DFT results

- Ga2AlAs3 (space group P6_3mc, no. 186): r²SCAN lowest zone-centre optic mode frequency (negative when imaginary) 39.35 cm-1, average lattice thermal conductivity at 300 K 36.32 W/(m·K), lattice contribution to the thermal conductivity normal to the c axis at 300 K 41.13 W/(m·K), lattice thermal conductivity parallel to c (300 K) 26.70 W/(m·K), isotropic average of the lattice thermal conductivity tensor at 300 K in the absence of isotopic disorder 36.96 W/(m·K)
- CsLuZnTe2Se (space group Cmcm, no. 63): r2SCAN+rVV10 distance between the nearest zinc and selenium atoms 2.56 Å, distance between the nearest zinc and tellurium atoms 2.61 Å, distance between the nearest lutetium and selenium atoms 2.87 Å, distance between the nearest cesium and selenium atoms 3.72 Å